DFT results

We ran r2SCAN+U on BaCrO10Si4 (space group #130) (remark: the magnetic order is undecided) and found that its net magnetic moment is 0.00 μB per formula unit.
When calcium zirconium borate (space group #148) is calculated with DFT (r2SCAN), the net magnetic moment is 0.00 μB per formula unit.
When AgBiSe2 (space group I41/amd) is calculated with r2SCAN+rVV10, the net magnetic moment is 0.00 μB per formula unit.
When CuO3Ta (space group #12) is calculated with hybrid DFT (HSE06), the net magnetic moment is 0.00 μB per formula unit.
When GeLiRu (space group #62) is calculated with DFT (r2SCAN), the net magnetic moment is 0.00 μB per formula unit.
When GdITe (space group #59) is calculated with r2SCAN+rVV10, the net magnetic moment is 0.00 μB per formula unit.
When Cr3HfN5Zr (space group #44) is calculated with rSCAN (remark: another spin order may be lower), the net magnetic moment is 8.34 μB per formula unit.
When sodium fluoborate (space group #88) is calculated with hybrid DFT (HSE06), the net magnetic moment is 0.00 μB per formula unit.
We ran DFT (LDA) on F4KNaNi (space group #42) and found that its net magnetic moment is 0.00 μB per formula unit.
When BaPdPuSe3 (space group #63) is calculated with r2SCAN+rVV10, the net magnetic moment is 0.00 μB per formula unit.
We ran DFT (r2SCAN) on Sr5Cr2N7 (space group P-1) and found that its net magnetic moment is 0.00 μB per formula unit.
We ran DFT (r2SCAN) on AgGe3Te4 (space group #6) and found that its net magnetic moment is 0.00 μB per formula unit.
We ran rev-vdW-DF2 on CaSbTe3Tl (space group #12) and found that its net magnetic moment is 0.00 μB per formula unit.
When CuHoO3 (space group #185) is calculated with r2SCAN+U (remark: 4f moments left out), the net magnetic moment is 0.00 μB per formula unit.
We ran DFT (r2SCAN) on B2NiSc (space group #62) and found that its net magnetic moment is 0.00 μB per formula unit.
When Li2FeP2O7 (space group P21) is calculated with r2SCAN+U, the net magnetic moment is 0.00 μB per formula unit.
We ran DFT-PBEsol on AlCo5 (space group #189) and found that its net magnetic moment is 6.79 μB per formula unit.
When BaH4Mg (space group #63) is calculated with DFT (r2SCAN), the net magnetic moment is 0.00 μB per formula unit.
We ran DFT (r2SCAN) on Cl4PdTl2 (space group #123) and found that its net magnetic moment is 0.00 μB per formula unit.
We ran DFT (r2SCAN) on BeFe2Si2Ti (space group #12) and found that its net magnetic moment is 0.00 μB per formula unit.
When Ga3N20O56Re (space group #1) is calculated with r2SCAN+rVV10 (remark: the magnetic order is undecided), the net magnetic moment is 1.99 μB per formula unit.
When PbPtTl (space group #129) is calculated with r2SCAN+rVV10, the net magnetic moment is 0.00 μB per formula unit.
We ran r2SCAN+rVV10 on Br5Mn2Rb9Se4 (space group #139) and found that its net magnetic moment is 0.00 μB per formula unit.
We ran DFT (r2SCAN) on FeAlO2(OH)2 (space group Fdd2) and found that its net magnetic moment is 0.00 μB per formula unit.
We ran PBEsol+SOC on CoPd (space group R-3m) and found that its net magnetic moment is 2.14 μB per formula unit.
We ran DFT-PBEsol on Cs2PdCl4F (space group I4/mmm) and found that its net magnetic moment is 0.00 μB per formula unit.
We ran r2SCAN+D4 on Bi2Se3 (space group C2/m) and found that its net magnetic moment is 0.00 μB per formula unit.
We ran DFT (r2SCAN) on Ce2Ga12Ni (space group #125) and found that its net magnetic moment is 0.00 μB per formula unit.
When Na2Mn2AsBi (space group P4mm) is calculated with DFT-PBE (remark: other calculations of this phase find no net moment), the net magnetic moment is 7.94 μB per formula unit.
We ran DFT (r2SCAN) on CaSr3 (space group #221) and found that its net magnetic moment is 0.8 μB per formula unit.
We ran PBEsol+SOC on Fe5Si (space group #164) and found that its net magnetic moment is 10.11 μB per formula unit.
We ran DFT (r2SCAN) on MgO4Sc2 (space group #227) and found that its net magnetic moment is 0.00 μB per formula unit.